Calculated properties

NaCuZrS3 [Cmcm], Ni on Zr's site; r2SCAN with HSE06 band edges; 0–0 transition energy for electron capture starting from charge state -1 0.86 eV; relaxation energy for electron capture in charge state -1 0.64 eV; average vibrational quantum for electron capture by a centre of charge -1 28 meV; HR factor S, lower limit (e⁻ capture, charge state -1) 22.4; classical ΔEb for nonradiative electron capture at charge -1 0.02 eV
cubic perovskite LaNiO₃; HSE; formation energy from the elements -2.2 eV per atom
CaAuO₂ [C2/m]; PET-OMAD-S (machine-learned potential); lowest q = 0 optical phonon frequency ν_opt (minus sign if imaginary) 73.01 cm^-1; mean κ_lat (T = 300 K) 5.088 W/m·K; average lattice thermal conductivity of the isotopically pure crystal at 300 K 5.107 W/m·K
Pb₂LuAl₃O₈ [Pn3̄m]; r²SCAN; DOS effective mass md* of the conduction band 1.6 mₑ; effective density of states in the conduction band at 300 K 5e+19 cm⁻³; energy of the next conduction band above the lowest one 0.00 eV; hole effective mass mh* 3.0 mₑ; hole DOS mass mdh 6.1 mₑ; valence-band effective DOS at 300 K 3.7e+20 cm⁻³
Cu3AsSe4 [P-43m], -1% uniaxial strain along [001]; GGA-PBEsol; D(E) averaged from about 0.2 eV below to about 0.2 eV above EF 0.414 states/eV per atom; E(ε) − E(0) 0.262 meV/atom; uniaxial tensile stress (negative in compression) -0.380 GPa
In₀.₈₁₂₅Ga₀.₁₈₇₅As/aluminum antimonide interface grown on InAs(001); HSE06 + SOC; conduction-band offset (second layer minus the first layer) 1.32 eV; valence-band offset (first layer minus the second layer) -0.167 eV; computed band gap Eg of the first layer 0.262 eV; computed band gap Eg of the second layer 1.42 eV
Hf₄Ti₂In₃N₃ [C2/c]; r²SCAN; Vzz(Ti) 1.39 ×10²¹ V/m²; electric field gradient asymmetry η at the titanium nucleus 0.21; Ti NQCC (absolute value) 8.27 MHz; highest ν_NQR(Ti) 1.76 MHz
ScCu₄Al [F4̄3m], neutral Nᵢ, 24-site supercell, all Δμ = 0 relative to the elemental phases; GGA-PBEsol; formation energy E_f 0.3 eV
Sc₆CN₂ [C2/m]; anisotropic Eliashberg theory in r2SCAN; anisotropic Eliashberg Tc with the r2SCAN functional (incl. SOC correction, if any) 0.0 K
La₂CuAg [Amm2]; r²SCAN; cell volume per atom 27 Å3/atom
NbMo₇ [P4/mmm]; PET-OMat-S (machine-learned potential); lowest q = 0 optical phonon frequency ν_opt (minus sign if imaginary) 141.0 cm^-1
MnB₃ [C2/m]; GGA-PBEsol; magnetization M 0.2 Bohr magnetons per atom
Y₃Cu₄Ge₂Si₂ [Immm]; r²SCAN; Ge 4p orbital occupancy per atom 3.4; germanium 4p band centre (filled states only, Fermi level at zero) -2.93 eV; Si 3p orbital occupancy per atom 3.2; silicon 3p band centre (filled states only, Fermi level at zero) -2.94 eV
CaIn₂O₂ [Cm]; r²SCAN; cell volume per atom 17 Å3/atom
Ca₅RhAu₄ [P4/mmm]; r²SCAN; C_abs/V of a small sphere in water (400–700 nm) 39 μm²/μm³; C_abs/V of a small sphere in water (700–1350 nm) 5.2 μm²/μm³
HgCdTeSe [R3m], electrons as charge carriers; r2SCAN + SOC (remark: The undoped crystal's own electrons and holes change the coefficient by 10 μV/K or more up to 10¹⁸ per cm³ at 300 K, up to 10¹⁹ at 600 K and up to 10¹⁹ at 900 K, and the second set's often at heavier doping and lower temperature too. Those values hang on the overlap, and on giving electrons and holes the same relaxation time. r2SCAN can close a real gap. HSE06 gives these bands a gap of 0.10 eV); Seebeck coefficient S at T = 900 K and doping concentration 1e+18 cm⁻³ -45 uV/K; Seebeck coefficient S at T = 900 K and doping concentration 1e+19 cm⁻³ -78 uV/K; Seebeck coefficient S at T = 900 K and doping concentration 1e+20 cm⁻³ -63 uV/K